Computed values

* WTaSe2Te2 [P-6m2]: rev-vdW-DF2 volume of the unit cell (Z = 1) 141.9 Å³
* InRuNi<sub>2</sub>C [P4/mmm]: DFT (PBEsol) volume of the unit cell 59.70 Å³, number of atoms in the cell 5
* AgBiO<sub>2</sub> [P2<sub>1</sub>/m]: DFT (r2SCAN) volume of the unit cell (8 atoms) 143.2 Å³
* NbS2 [P-3m1]: PBE+D3(BJ) volume of the unit cell (Z = 1) 54.56 Å³
* YFe<sub>5</sub>B<sub>2</sub> [P4/mmm]: DFT (r2SCAN) volume of the unit cell 100.9 Å³, number of atoms in the cell 8
* Ta<sub>5</sub>Au [P2/m]: BEEF-vdW volume of the unit cell 109.0 Å³, number of formula units Z 1, volume per atom 18.17 Å³
* CsKRb<sub>2</sub>Mg<sub>4</sub>P<sub>4</sub> [I4mm]: DFT (r2SCAN) volume of the unit cell 649.5 Å³, number of atoms in the cell 24
* Cd<sub>2</sub>HgS<sub>3</sub> [P3m1]: Stillinger-Weber (force field) volume of the unit cell (Z = 1) 149.6 Å³